DFT results

r2SCAN run on Ti3ZrHf2N6 (C2/m, #12) finished: bare conduction-electron plasma energy Ep = 6.61 eV, lowest principal unscreened plasma frequency = 6.35 eV, lowest plasmon frequency = 15.32 eV, plasmonic quality factor −ε1/ε2 at 633 nm = 3.3, total solar absorptance of an opaque surface = 21 %, T_vis of a 10 nm film = 64 %
r2SCAN run on ZnPt2Mg2 (Immm, #71) finished: bare conduction-electron plasma energy Ep = 6.50 eV, lowest principal unscreened plasma frequency = 5.27 eV, lowest plasmon frequency = 10.75 eV, plasmonic quality factor −ε1/ε2 at 633 nm = 0.21, total solar absorptance of an opaque surface = 39 %, T_vis of a 10 nm film = 42 %